Task: estimate the r2SCAN+U+rVV10 result for Nb2VO7 (space group Pnna).
Answer: theoretical density 5.13 g cm⁻³ and energy relative to competing phases 48 meV atom⁻¹

Q: What does r2SCAN+rVV10 give for amorphous Si65Mg35 oxide (remark: a learned potential made the glass)?
A: The mass per unit volume is 2.58 g cm⁻³.

Q: What does r2SCAN give for Li$_{2}$NiN (space group No. 191)?
A: The theoretical density is 3.36 g cm⁻³ and the cohesive energy is 3.53 eV atom⁻¹.

Q: What does r2SCAN+rVV10 give for amorphous La37Hf34Al29 oxide (remark: a learned potential made the glass)?
A: The mass per unit volume is 6.53 g cm⁻³.

Task: estimate the r2SCAN result for BaBiCuF7 (space group C2/m).
Answer: theoretical density 6.33 g cm⁻³ and cohesive energy 4.30 eV atom⁻¹

Q: What does r2SCAN+rVV10 give for amorphous Zr$_{0.52}$Ge$_{0.48}$O$_{2}$ (remark: a learned potential made the glass)?
A: The density (d) is 4.841 g cm⁻³, the elastic modulus is 98.538 GPa, the mean cation coordination number is 5.470, the mean bond length ⟨d⟩ is 1.992 angstrom and the formation energy per atom (E$_{form}$) is -2.718 eV atom⁻¹.

Q: What does PBEsol give for PtPdGe$_{4}$ (space group No. 123)?
A: The theoretical density is 9.122 g cm⁻³, the average nearest-neighbor distance ⟨d$_{NN}$⟩ is 2.595 angstrom, the lattice constant a is 4.225 angstrom, the unit-cell edge length c is 6.038 angstrom and the average Ge-site bond length (4 nearest neighbors) is 2.596 angstrom.

Q: What does r2SCAN give for Ba2Pt4GaSb3 (space group P-4m2)?
A: The theoretical density is 10.5 g cm⁻³.

Task: estimate the r2SCAN+rVV10 result for SnGeS$_{2}$ (space group No. 26) (1:1 superlattice).
Answer: theoretical density 4.687 g cm⁻³, average nearest-neighbor distance ⟨d$_{NN}$⟩ 2.470 angstrom, lattice constant a 3.777 angstrom, lattice constant b 4.440 angstrom, unit-cell edge length c 10.79 angstrom and average distance from Sn to its 3 nearest neighbors 2.650 angstrom

Experimentally, TmN (Fm-3m) has a density of 10.84 g/cm³ (cubic, theoretical density).
Q: What does r2SCAN give for TmN (space group Fm-3m)?
A: The theoretical density is 11.11 g cm⁻³ and the energy relative to competing phases is -362 meV atom⁻¹.

Task: estimate the r2SCAN+D4 result for Te$_{2}$Se (space group No. 186).
Answer: theoretical density 6.02 g cm⁻³ and energy relative to competing phases 61 meV atom⁻¹

Task: estimate the r2SCAN+rVV10 result for amorphous La$_{0.61}$Hf$_{0.34}$Ta$_{0.05}$O$_{1.72}$ (remark: a learned potential made the glass).
Answer: mass per unit volume 7.52 g cm⁻³

Q: What does r2SCAN+rVV10 give for ZrGe$_{8}$Si$_{3}$Se$_{24}$ (space group No. 5)?
A: The theoretical density is 4.52 g cm⁻³, the energy relative to competing phases is 42 meV atom⁻¹ and the cohesive energy is 3.69 eV atom⁻¹.

Task: estimate the r2SCAN+rVV10 result for amorphous S$_{48}$Sb$_{5}$Te$_{47}$ (remark: a learned potential made the glass).
Answer: mass per unit volume 4.41 g cm⁻³

Q: What does r2SCAN+rVV10 give for vanadium(V) fluoride (space group No. 1)?
A: The theoretical density is 2.19 g cm⁻³, the energy relative to competing phases is 24 meV atom⁻¹ and the cohesive energy is 4.49 eV atom⁻¹.

Q: What does r2SCAN give for LaRuGeH (space group No. 129)?
A: The theoretical density is 7.51 g cm⁻³, the energy relative to competing phases is -20 meV atom⁻¹, the cohesive energy is 4.87 eV atom⁻¹ and the DOS at the Fermi level is 0.28 per eV per atom.

Task: estimate the r2SCAN result for ZnAlGaO$_{4}$ (space group No. 74).
Answer: theoretical density 5.436 g cm⁻³, average nearest-neighbor distance ⟨d$_{NN}$⟩ 1.932 angstrom, lattice constant a 5.760 angstrom, lattice constant b 5.835 angstrom, unit-cell edge length c 8.220 angstrom and average distance from Ga to its 6 nearest neighbors 1.981 angstrom

Experiment gives ZrP (P63/mmc) a density of 5.57 g/cm³ (β, X-ray).
Q: What does r2SCAN give for hexagonal zirconium monophosphide?
A: The theoretical density is 5.42 g cm⁻³, the energy relative to competing phases is -266 meV atom⁻¹, the cohesive energy is 6.10 eV atom⁻¹ and the DOS at the Fermi level is 0.31 per eV per atom.

Q: What does r2SCAN give for Ca$_{3}$NiVO$_{6}$ (space group No. 167)?
A: The theoretical density is 4.216 g cm⁻³, the average nearest-neighbor distance ⟨d$_{NN}$⟩ is 2.060 angstrom, the lattice constant a is 9.192 angstrom, the unit-cell edge length c is 10.52 angstrom and the average V-site bond length (6 nearest neighbors) is 1.931 angstrom.

Task: estimate the PBEsol result for Cr4C3 (space group C2/m).
Answer: theoretical density 6.33 g cm⁻³, energy relative to competing phases 126 meV atom⁻¹ and DOS at the Fermi level 0.83 per eV per atom

Q: What does PBEsol give for In$_{3}$Al$_{2}$GaN$_{6}$ (space group No. 12)?
A: The theoretical density is 7.206 g cm⁻³, the average nearest-neighbor distance ⟨d$_{NN}$⟩ is 2.141 angstrom, the lattice constant a is 5.364 angstrom, the lattice constant b is 9.286 angstrom, the unit-cell edge length c is 5.414 angstrom and the conventional unit-cell parameter β is 109.3 degrees.

Task: estimate the r2SCAN+rVV10 result for amorphous Si$_{0.94}$P$_{0.06}$O$_{2.03}$ (remark: a learned potential made the glass).
Answer: density (d) 2.245 g cm⁻³, elastic modulus 64.312 GPa, mean cation coordination number 3.990, mean bond length ⟨d⟩ 1.618 angstrom and formation energy per atom (E$_{form}$) -2.906 eV atom⁻¹

Task: estimate the r2SCAN result for Pd$_{2}$Au (space group No. 71).
Answer: theoretical density 14.4 g cm⁻³

Task: estimate the a learned potential result for amorphous Ge$_{24}$Se$_{76}$.
Answer: mass per unit volume 3.910 g cm⁻³, number density (ρ$_{N}$) 30.406 atoms/nm³ and average coordination 2.485

Task: estimate the HSE06 result for Li$_{2}$Zr$_{12}$O$_{25}$ (space group No. 1).
Answer: theoretical density 4.18 g cm⁻³ and energy relative to competing phases 96 meV atom⁻¹

Task: estimate the r2SCAN result for FeCo₄Ni₂CuB₄ (space group No. 6).
Answer: theoretical density 8.13 g cm⁻³, energy relative to competing phases 117 meV atom⁻¹, cohesive energy 5.26 eV atom⁻¹ and DOS at the Fermi level 0.43 per eV per atom

Q: What does PBEsol give for LiInC (space group P63/mmc)?
A: The theoretical density is 5.039 g cm⁻³, the average nearest-neighbor distance ⟨d$_{NN}$⟩ is 2.382 angstrom, the lattice constant a is 3.745 angstrom, the unit-cell edge length c is 7.260 angstrom and the average In-site bond length (3 nearest neighbors) is 2.162 angstrom.

Q: What does r2SCAN give for SrCa4(PO4)3F (space group P21/m)?
A: The theoretical density is 3.41 g cm⁻³, the energy relative to competing phases is 3 meV atom⁻¹ and the cohesive energy is 5.89 eV atom⁻¹.

Task: estimate the r2SCAN+U result for CaLaCrTiO6 (space group Pc).
Answer: theoretical density 5.40 g cm⁻³ and energy relative to competing phases 2 meV atom⁻¹

Task: estimate the r2SCAN+rVV10 result for amorphous Y76Zr17Si7 oxide (remark: a learned potential made the glass).
Answer: mass per unit volume 5.10 g cm⁻³

As measured, CrB (Cmcm) has a density of 6.2 g/cm³ (single crystal).
Q: What does r2SCAN give for chromium monoboride (space group No. 63)?
A: The theoretical density is 6.31 g cm⁻³, the cohesive energy is 5.26 eV atom⁻¹ and the DOS at the Fermi level is 0.53 per eV per atom.

Task: estimate the r2SCAN result for ZrTi$_{3}$V$_{8}$ (space group No. 8).
Answer: theoretical density 5.72 g cm⁻³